Computed values

Compound & Space group & Theory & Result \\
\hline
bcc Ti & - & GGA-PBEsol & unit cell volume 33.17 Å³; number of atoms in the cell 2 \\
Zr3Nb3Ir2 & Pmm2 & r2SCAN+D3(BJ)-ATM+SOC & conventional cell volume 145.1 Å³; number of atoms in the cell 8 \\
NbFeSb & F-43m & rev-vdW-DF2 & cell volume 208.6 Å³; number of formula units Z 4 \\
Li4CaMgSn2 & R-3m, no. 166 & GGA-PBE & unit-cell volume (hexagonal axes, Z = 3) 477.8 Å³ \\
Sc3InN4 & Cmmm & r²SCAN & cell volume 188.5 Å³; number of formula units Z 2; volume per atom 11.78 Å³ \\
Lu4Zr3TiO14 & R-3m, no. 166 & GGA-PBEsol & conventional cell volume (hexagonal axes, 66 atoms) 808.9 Å³ \\
Mg3V2O8 & R-3m & DFT-LDA & volume of the unit cell (hexagonal axes) 417.4 Å³; number of formula units Z 3 \\
KV2O4(IO3)3 & Ima2, no. 46 & optB88-vdW & cell volume V 1131 Å³; number of formula units Z 4; volume per atom 14.88 Å³ \\
BaMgSbH & P3m1, no. 156 & optB88-vdW & cell volume V 103.8 Å³; number of formula units Z 1; volume per atom 25.95 Å³ \\
Ti6In2N & P4/mmm & GGA-PBEsol & conventional cell volume (Z = 1) 141.0 Å³ \\
MgIr2 & Fd-3m, no. 227 & MACE-MPA-0 (machine-learned potential) & conventional cell volume (24 atoms) 392.4 Å³ \\
Pt4GeS5 & R-3m & GGA-PBEsol & unit cell volume (hexagonal axes) 474.0 Å³; number of atoms in the cell 30; volume per atom 15.80 Å³ \\